DFT results

With BEEF-vdW, we obtain for LuNi2B2C (I4/mmm) a net magnetic moment of 0.00 μB/formula unit.
With r²SCAN, we obtain for Lu3InC (Pm-3m, No. 221) a net magnetic moment of 0.00 μB/formula unit.
Calculations on Hf2TcIr (Fm-3m) with r²SCAN yield a net magnetic moment of 0.00 μB/formula unit.
With r²SCAN, we obtain for Ir3Pd13Sb16 (P-3m1, No. 164) a net magnetic moment of 0.00 μB/formula unit.
Calculations on MnFe3PdNi5 (Pmm2, No. 25) with PBEsol+SOC (remark: another spin order may be lower) yield a net magnetic moment of 13.87 μB/formula unit.
With r²SCAN, we obtain for CoPtNi3 (I4mm, No. 107) (remark: another spin order may be lower) a net magnetic moment of 4.37 μB/formula unit.
Calculations on HfMnIr2 (Fm-3m, No. 225) with HSE03 yield a net magnetic moment of 5.02 μB/formula unit.
Calculations on SrCu2(SeO3)2Cl2 (P2_1, No. 4) with r²SCAN+U yield a net magnetic moment of 0.00 μB/formula unit.
Calculations on Th3OsRhSb3 (P3m1, No. 156) with r²SCAN yield a net magnetic moment of 0.00 μB/formula unit.
Calculations on NaAl5Ge (I4/mmm, No. 139) with r²SCAN+rVV10 yield a net magnetic moment of 0.00 μB/formula unit.
With PBE, we obtain for IrCoAl2 (P21) a net magnetic moment of 0.5 μB/formula unit.
Calculations on Tl2ZnBr4 (P4_2/nnm, No. 134) with r²SCAN+rVV10 yield a net magnetic moment of 0.00 μB/formula unit.
With HSE06, we obtain for La4Ti3O12 (R-3, No. 148) a net magnetic moment of 0.00 μB/formula unit.
Calculations on L21 Ni2MnGa with r²SCAN yield a net magnetic moment of 4.74 μB/formula unit.
With r²SCAN, we obtain for barium tetragermanate (P-6c2, No. 188) a net magnetic moment of 0.00 μB/formula unit.
With r²SCAN+rVV10, we obtain for Sb3Te2S (P-3m1, No. 164) a net magnetic moment of 0.00 μB/formula unit.
With PBE, we obtain for Ba4NiZn (F-43m, No. 216) a net magnetic moment of 0.2 μB/formula unit.
With r²SCAN, we obtain for Mn3Ir (I4/mmm, No. 139) a net magnetic moment of 0.00 μB/formula unit.
With r²SCAN+rVV10, we obtain for BaSr2Fe3O9 (P-3m1, No. 164) (remark: another spin order may be lower) a net magnetic moment of 11.90 μB/formula unit.
Calculations on Fe9O10 (P-1, No. 2) with PBEsol (remark: not the ground state) yield a net magnetic moment of 37.74 μB/formula unit.
Calculations on RuIr2NbO8 (Cmm2, No. 35) with vdW-DF-cx yield a net magnetic moment of 0.00 μB/formula unit.
With r²SCAN, we obtain for TaIr4Si (P21/m) a net magnetic moment of 0.00 μB/formula unit.
With PBEsol, we obtain for Mn3Ga (Pm, No. 6) a net magnetic moment of 0.01 μB/formula unit.
Calculations on Ag4Ge (I4/m, No. 87) with r²SCAN yield a net magnetic moment of 0.00 μB/formula unit.
With r²SCANh, we obtain for InTi7O16 (Immm) a net magnetic moment of 1.00 μB/formula unit.
With r²SCAN, we obtain for NbMnGaC (P-6m2, No. 187) (remark: another spin order may be lower) a net magnetic moment of 1.66 μB/formula unit.
Calculations on KCo2Se2 (I4/mmm, No. 139) with PBEsol+SOC (remark: other calculations of this phase find no net moment) yield a net magnetic moment of 1.77 μB/formula unit.
Calculations on ZrNbMn4 (P-3m1) with LAK (remark: another spin order may be lower) yield a net magnetic moment of 9.92 μB/formula unit.
Calculations on Ti5Si2O (Immm, No. 71) with r²SCAN yield a net magnetic moment of 0.00 μB/formula unit.
With HSE06, we obtain for TbNi2Ge2 (I4/mmm) (remark: other calculations of this phase find no net moment) a net magnetic moment of 6.16 μB/formula unit.
Calculations on NbMnBe (Cmcm, No. 63) with r²SCAN yield a net magnetic moment of 0.00 μB/formula unit.
Calculations on Mg3BiAs2P (P6_3/mmc, No. 194) with r²SCAN+rVV10 yield a net magnetic moment of 0.00 μB/formula unit.